Calculated properties

Pm-3n V3Sn (110)/Pm-3m RuAl (110) by r2SCAN+rVV10 → work per unit area to separate the interface into two free surfaces 5.50 J m-2, shortest distance across the interface 2.24 Å, contact potential difference Φ(V3Sn) − Φ(RuAl) -0.97 eV
P21/m Nb2Se3 (10-1)/I23 Bi12SiO20 (100) by r2SCAN+rVV10 (remark: this method failed a lab check: work of separation) → work per unit area to separate the interface into two free surfaces 0.61 J m-2
R-3m Bi3Se4 (0001)/P-6m2 NbN (10-11), fit 2 by r2SCAN+rVV10 → work per unit area to separate the interface into two free surfaces 2.87 J m-2, shortest distance across the interface 2.56 Å, contact potential difference Φ(Bi3Se4) − Φ(NbN) 0.987 eV
P63mc GaN (10-10)/P63mc AlN (10-10) by r2SCAN+rVV10 → work per unit area to separate the interface into two free surfaces 4.93 J m-2, shortest distance across the interface 1.87 Å, interfacial dipole 0.47 eV
Cu(111) on TiB(210) (FeB structure) by r2SCAN+rVV10 → reversible work per unit area to separate the interface into two free surfaces 3.46 J m-2, work of adhesion (capped at twice the metal surface energy) 3.46 J m-2, Young's contact angle 30 deg, equilibrium interface separation deq 1.68 Å
C2/m CuAl(11-2) on P-3m1 SrZn2As2(10-11) by r2SCAN+rVV10 (remark: this method failed a lab check: work of separation) → work per unit area to separate the interface into two free surfaces 1.28 J m-2
Cmc21 Si2N2O (100)/F-43m ZnTe (110) by r2SCAN+rVV10 → work per unit area to separate the interface into two free surfaces 0.905 J m-2, shortest distance across the interface 1.84 Å, interfacial dipole 0.749 eV
I-4 Ni3P (100)/F-43m InP (110) by r2SCAN+rVV10 (remark: this method failed a lab check: work of separation) → work per unit area to separate the interface into two free surfaces 1.90 J m-2
Fm-3m K2O (111)/P63/mmc MoSe2 (0001) by r2SCAN+rVV10 → work per unit area to separate the interface into two free surfaces 0.366 J m-2, shortest distance across the interface 3.29 Å, interfacial dipole -2.31 eV
Fm-3m TiN (100)/P-3m1 SrMg2As2 (10-11) by r2SCAN+rVV10 (remark: this method failed a lab check: work of separation) → work per unit area to separate the interface into two free surfaces 0.686 J m-2
TiAl (101)/δ-MoN-type MoN (10−11) interface by r2SCAN+rVV10 (remark: this method failed its lab check) → reversible work per unit area to separate the interface into two free surfaces 3.80 J m-2, work of adhesion (capped at twice the metal surface energy) 3.80 J m-2, Young's contact angle 31 deg
P4/mmm TiAl (101)/Fdd2 PtF4 (100) by r2SCAN+rVV10 (remark: this method failed a lab check: work of separation) → work per unit area to separate the interface into two free surfaces 9.28 J m-2